First-principles data

AMSET without the carriers' screening of phonons (r2SCAN's bands fitted to HSE06's, with spin-orbit coupling) predicts that Sc2Au3Sb3 [Imm2] (temperature: 300, bands: hse06, carriers: holes, doping: 19) has a fraction of hole scattering due to polar phonons in the pure crystal at 300 K of 76 %, a polar optical phonon scattering rate of holes in the pure crystal at 300 K of 1.4 per ps, an AMSET-predicted p-type electrical conductivity at a carrier density of 10¹⁹ cm⁻³ and T = 300 K of 1202 S/cm and a S (AMSET, p = 10¹⁹ cm⁻³, T = 300 K) of 160 μV K⁻¹.